rhombohedral ZrNbFeCo3 (R3m) / PBEsol+DMFT / electronic heat capacity coefficient γ 36.528 mJ/(mol K²)
orthorhombic MnIr (Pmma) / PBEsol+DMFT (remark: not the ground state) / electronic heat capacity coefficient γ 6.296 mJ/(mol K²)
tetragonal V5RhIn2 (P-4m2), +4.5% shear strain between [100] and [001] / PBEsol+DMFT / electronic heat capacity coefficient γ 13.080 mJ/(mol K²)
Rh4NiCu (P3m1) / PBEsol+DMFT / electronic heat capacity coefficient γ 44.934 mJ/(mol K²)
tetragonal Pd2Ni2GeSi (P4mm) / PBEsol+DMFT / electronic heat capacity coefficient γ 2.274 mJ/(mol K²)
Hf2Rh2Zn (Immm), on the lattice of Hf2Co2Zn / PBEsol+DMFT / electronic heat capacity coefficient γ 9.755 mJ/(mol K²)
orthorhombic Ir3Co2 (Cmmm) / PBEsol+DMFT / electronic heat capacity coefficient γ 27.475 mJ/(mol K²)
TaNb3Fe4Co4Ga4 (P-43m) / PBEsol+DMFT / electronic heat capacity coefficient γ 98.35 mJ/(mol K²)